DFT results

Within PBEsol, TiRu2MoN4 (space group P-3m1, trigonal) (at 3 GPa) is found to have a calculated bandgap energy of 0.0 eV.
Experiment gives SrTiO3 (cubic perovskite, Pm-3m) a band gap of 3.3 eV (indirect, approximate). Within HSE06, SrTiO3 (space group P21/m) is found to have a calculated bandgap energy of 5.8 eV.
the NbO-type WN(110) surface (slab thickness = 6.7 Å) was studied in HSE06, where its calculated bandgap energy equals 0.0 eV.
SrAlSi5O2N7 (space group P1, triclinic) was studied in HSE06, where its calculated bandgap energy equals 4.8 eV.